Computed values

Task: estimate the HSE06+D3(BJ) result for Zr2TaSe4Te2 (C2/m).
Answer: unit cell volume 431.9 Å³ and number of atoms in the cell 18

Q: What does MACE-MPA-0 (machine-learned potential) give for In4NSb2As (Cm)?
A: The volume of the conventional unit cell (Z = 2) is 452.9 Å³ and the volume per atom is 28.30 Å³.

Q: What does DFT-r2SCAN give for PdAu2Sn2 (C2/c)?
A: The unit cell volume is 398.8 Å³, the number of formula units Z is 4 and the volume per atom is 19.94 Å³.

Task: estimate the DFT (LDA) result for AlNbPt2 (P4/mmm).
Answer: unit cell volume (4 atoms) 58.88 Å³

Task: estimate the GFN1-xTB (tight binding) result for CuAu-ordered Ga2PAs.
Answer: volume of the unit cell 92.70 Å³, number of formula units Z 1 and volume per atom 23.18 Å³

Q: What does PET-OMat-S (machine-learned potential) give for SrO2 (Pnma)?
A: The cell volume V is 212.8 Å³ and the number of formula units Z is 4.

Q: What does HSE12s give for Li2Cu (I4/mmm)?
A: The unit cell volume is 93.20 Å³, the number of atoms in the cell is 6 and the volume per atom is 15.53 Å³.

Task: estimate the r²SCAN+rVV10 result for rock-salt YN (Fm-3m).
Answer: conventional cell volume (8 atoms) 116.6 Å³

Task: estimate the MACE-MPA-0 (machine-learned potential) result for spinel CdGa2O4.
Answer: unit-cell volume (Z = 8) 664.8 Å³

Task: estimate the DFT-r2SCAN result for Ca2Pt3AgSn4 (P-4m2).
Answer: cell volume V 227.1 Å³ and number of formula units Z 1

Q: What does DFT-r2SCAN give for Pd7InBi2P2 (I4/mmm)?
A: The unit cell volume (Z = 2) is 458.9 Å³.

Task: estimate the OFR2 result for RhPt2 (I4_1/amd).
Answer: unit cell volume 350.2 Å³ and number of formula units Z 8

Q: What does MACE-MPA-0 (machine-learned potential) give for Y2SbTe2S (P-3m1)?
A: The volume of the conventional unit cell is 166.0 Å³, the number of atoms in the cell is 6 and the volume per atom is 27.66 Å³.

Q: What does DFT-HSE06 give for LiFeF6 (R-3)?
A: The conventional cell volume (hexagonal axes) is 295.7 Å³ and the number of formula units Z is 3.

Task: estimate the PET-OMAD-S (machine-learned potential) result for NiSe2 (C2/m).
Answer: cell volume V 309.5 Å³ and number of formula units Z 6

Q: What does DFT-r2SCAN give for Sr4Ca4Si3Ge (I4mm)?
A: The volume of the unit cell is 755.1 Å³, the number of formula units Z is 2 and the volume per atom is 31.46 Å³.